crystal	space group	method	result	measured
Sn4AuRh3Ba2	P-4m2	r2SCAN	E_hull 62 meV atom⁻¹; crystal binding energy relative to isolated atoms 4.30 eV/atom; DOS at the Fermi level 0.62 per eV per atom; bare Sommerfeld coefficient 14.7 mJ/(mol K²); density 8.66 g cm⁻³; E_form (SOC) -0.610 eV/atom	-
PtNi2Zr5	I4/mcm	r2SCAN	E_hull 44 meV atom⁻¹; crystal binding energy relative to isolated atoms 5.93 eV/atom; DOS at the Fermi level 1.09 per eV per atom; bare Sommerfeld coefficient 20.64 mJ/(mol K²); density 8.51 g cm⁻³; E_form (SOC) -0.504 eV/atom	-
LaNi2GeN	Cmcm	r2SCAN	E_hull 45 meV atom⁻¹; crystal binding energy relative to isolated atoms 5.13 eV/atom; DOS at the Fermi level 0.49 per eV per atom; bare Sommerfeld coefficient 5.75 mJ/(mol K²); density 7.80 g cm⁻³	-
Pa3AcCs4O12	Im-3m	r2SCAN	E_hull 66 meV atom⁻¹; crystal binding energy relative to isolated atoms 5.97 eV/atom; DOS at the Fermi level 0.44 per eV per atom; bare Sommerfeld coefficient 21.0 mJ/(mol K²); density 7.39 g cm⁻³; E_form (SOC) -3.041 eV/atom	-
Pu2BaLiBr8	P2/m	r²SCAN+rVV10	E_hull 76 meV atom⁻¹; crystal binding energy relative to isolated atoms 3.91 eV/atom; DOS at the Fermi level 0.47 per eV per atom; bare Sommerfeld coefficient 13.3 mJ/(mol K²); density 5.08 g cm⁻³; E_form (SOC) -1.940 eV/atom	-
SnGa2Mg	P4/mmm	r2SCAN	E_hull 146 meV atom⁻¹; crystal binding energy relative to isolated atoms 2.63 eV/atom; DOS at the Fermi level 0.38 per eV per atom; bare Sommerfeld coefficient 3.64 mJ/(mol K²); density 5.71 g cm⁻³; E_form (SOC) 0.032 eV/atom	-
CuZr2Mg	P4mm	r2SCAN	E_hull 33 meV atom⁻¹; crystal binding energy relative to isolated atoms 4.32 eV/atom; DOS at the Fermi level 0.48 per eV per atom; bare Sommerfeld coefficient 4.52 mJ/(mol K²); density 5.63 g cm⁻³	-
ScBe13	Fm-3c	r2SCAN	E_hull 0.0 meV atom⁻¹; crystal binding energy relative to isolated atoms 3.99 eV/atom; DOS at the Fermi level 0.20 per eV per atom; bare Sommerfeld coefficient 6.7 mJ/(mol K²); density 2.13 g cm⁻³	density = 2.088 g/cm³ (X-ray density)
Y6Fe2Sb	Immm	r2SCAN	E_hull 100 meV atom⁻¹; crystal binding energy relative to isolated atoms 4.30 eV/atom; DOS at the Fermi level 0.62 per eV per atom; bare Sommerfeld coefficient 13.14 mJ/(mol K²); density 5.34 g cm⁻³; E_form (SOC) -0.238 eV/atom	-
In6CuLa	P4/mmm	r2SCAN	E_hull 65 meV atom⁻¹; crystal binding energy relative to isolated atoms 3.04 eV/atom; DOS at the Fermi level 0.29 per eV per atom; bare Sommerfeld coefficient 5.36 mJ/(mol K²); density 7.36 g cm⁻³	-
Mo3Nb6Ta	P21/m	r2SCAN	E_hull 21 meV atom⁻¹; crystal binding energy relative to isolated atoms 6.42 eV/atom; DOS at the Fermi level 0.92 per eV per atom; bare Sommerfeld coefficient 21.8 mJ/(mol K²); density 9.91 g cm⁻³; E_form (SOC) -0.081 eV/atom	-
Lu2Ni12P7	P-6	r2SCAN	E_hull 0.0 meV atom⁻¹; crystal binding energy relative to isolated atoms 5.00 eV/atom; DOS at the Fermi level 0.47 per eV per atom; bare Sommerfeld coefficient 23.5 mJ/(mol K²); density 8.39 g cm⁻³	-